First-principles data

Task: estimate the r2SCAN + spin-orbit coupling result for electrons as charge carriers in TiP2S6 (space group Fdd2, #43) (remark: The undoped crystal's own electrons and holes change the coefficient by 10 μV/K or more up to 10¹⁸ per cm³ at 900 K, and the second set's often at heavier doping and lower temperature too. Those values hang on the gap, and on giving electrons and holes the same relaxation time. r2SCAN usually makes a gap too narrow. HSE06 gives these bands a gap of 2.38 eV).
Answer: maximum S²σ/τ at room temperature 9.1 ×10¹⁰ W/(m K² s), maximum S²σ/τ at 600 K 9.4 ×10¹⁰ W/(m K² s) and maximum S²σ/τ at 900 K 8.4 ×10¹⁰ W/(m K² s)